| crystal | symmetry | theory | net spin moment [μ_B/atom] |
|---|---|---|---|
| Cs₃NaPu₂I₉ | C2/m | r2SCAN+U | 0.73 |